According to r2SCAN meta-GGA, triclinic indium tin oxide In4Sn3O12(310) (space group P1) (top layer InO3, then In3Sn2O6, from the bulk band edges) has a surface ionization energy of 7.01 eV.
According to r2SCAN meta-GGA, Cu4NiSi2S7 (space group P1) has an average on-site IFC (Cu) of 71 N/m, an average on-site IFC (Ni) of 118 N/m, an average on-site IFC (Si) of 265 N/m and an average on-site IFC (S) of 179 N/m.
At the MEAM (force field) level, B2 TiCo (space group Pm-3m) ((110) biaxial strain, ε∥ = +3%, ε⊥ = 0) shows a lowest ω_opt(Γ) (< 0 if imaginary) of 281.9 cm^-1.
According to r2SCAN meta-GGA, tetragonal MnRh4Al5 intermetallic (space group P4/mmm) has a Fermi-level DOS projected onto Mn 3d orbitals (per eV per Mn atom) of 0.52, a Fermi-level DOS projected onto Rh 4d orbitals (per eV per Rh atom) of 0.25 and a Fermi-level DOS projected onto Al 3p orbitals (per eV per Al atom) of 0.12.